[PET-OMAD-S (machine-learned potential)] wurtzite aluminum antimonide: unit cell volume (4 atoms) = 116.5 Å³
[r²SCAN] VFeNiGa [F-43m]: cell volume V (Z = 4) = 192.2 Å³
[r²SCAN] Dy2InTe [Cmcm]: cell volume V (Z = 4) = 454.1 Å³, volume per atom = 28.38 Å³
[r2SCAN+rVV10] Li2ZnGeTe4 [I-42m]: conventional cell volume (16 atoms) = 463.0 Å³
[SevenNet-0 (machine-learned potential)] Fe3Ir3Co8 [Cmmm]: conventional cell volume = 322.8 Å³, number of formula units Z = 2, volume per atom = 11.53 Å³
[r²SCAN] orthorhombic Ag8SiS6 (remark: it relaxed far from the starting structure): unit cell volume (60 atoms) = 1190 Å³, volume per atom = 19.83 Å³
[r²SCAN] CaCu5P2 [Immm]: unit cell volume (16 atoms) = 228.0 Å³
[PET-OMAD-S (machine-learned potential)] hafnium mononitride [P63/mmc]: unit cell volume (Z = 2) = 45.37 Å³